LaFeGa5 (P4/mmm)
functional: HSE
remark: not the ground state; doubtful
frequency of the lowest Γ-point optical mode (negative values denote imaginary frequencies): 52.10 cm-1

strontium zirconium lead oxide SrZrPb2O7 (C2, #5)
functional: GGA-PBEsol
frequency of the lowest Γ-point optical mode (negative values denote imaginary frequencies): 61.45 cm-1

FeTeSe (Pmn21, #31)
functional: PET-OMat-S (machine-learned potential)
frequency of the lowest Γ-point optical mode (negative values denote imaginary frequencies): 113.7 cm-1
average lattice thermal conductivity at 300 K: 17.40 W/m·K
isotopically pure lattice thermal conductivity κ_pure at 300 K, averaged over x, y and z: 18.99 W/m·K

MoCuAl intermetallic (Fmmm, #69)
functional: HSE
frequency of the lowest Γ-point optical mode (negative values denote imaginary frequencies): 103.5 cm-1

Cu3Au-type Pt3In, under uniaxial strain of +1.5% in the [111] direction
functional: GGA-PBEsol
frequency of the lowest Γ-point optical mode (negative values denote imaginary frequencies): 98.21 cm-1

K2FeGeTe4 (I-42m, #121), uniaxially strained by +1% along [001], zero transverse strain
functional: r²SCAN
frequency of the lowest Γ-point optical mode (negative values denote imaginary frequencies): -261.6 cm-1

BaCaNi intermetallic (P21/m, #11), uniaxially strained by +2% along [100], zero transverse strain
functional: r²SCAN
frequency of the lowest Γ-point optical mode (negative values denote imaginary frequencies): 44.85 cm-1

Sn2Ge3SeTe4 (R3m, #160), biaxially strained by -2.4% in the (11-20) plane
functional: rVV10
frequency of the lowest Γ-point optical mode (negative values denote imaginary frequencies): 28.89 cm-1

lanthanum yttrium aluminum sulfide La3YAl4S12 (Pm, #6)
functional: MACE-MPA-0 (machine-learned potential)
frequency of the lowest Γ-point optical mode (negative values denote imaginary frequencies): 68.15 cm-1

Ti4Al3 intermetallic (P6/mmm, #191)
functional: HSE12s+SOC
frequency of the lowest Γ-point optical mode (negative values denote imaginary frequencies): 157.8 cm-1

TaAlIr3 intermetallic (Cmcm, #63)
functional: GGA-PBEsol
frequency of the lowest Γ-point optical mode (negative values denote imaginary frequencies): 54.79 cm-1

calcium tungsten arsenide Ca3W2As6 (I4/mmm, #139)
functional: HSE
frequency of the lowest Γ-point optical mode (negative values denote imaginary frequencies): -177.6 cm-1

cubic inverse perovskite Sr3SiO
functional: vdW-DF-C09
frequency of the lowest Γ-point optical mode (negative values denote imaginary frequencies): 73.27 cm-1

Hf3ZrBi2As2 (P3m1)
functional: PET-OMAD-S (machine-learned potential)
frequency of the lowest Γ-point optical mode (negative values denote imaginary frequencies): 67.46 cm-1

In5P2As3 (I-4m2, #119)
functional: MACE-MPA-0 (machine-learned potential)
frequency of the lowest Γ-point optical mode (negative values denote imaginary frequencies): 46.41 cm-1

tantalum silicide Ta5Si (R-3m, #166)
functional: SevenNet-0 (machine-learned potential)
remark: doubtful: the cells may differ in a second way, such as a distortion that only some of them made, so their differences needn't come from the stated change
frequency of the lowest Γ-point optical mode (negative values denote imaginary frequencies): -60.81 cm-1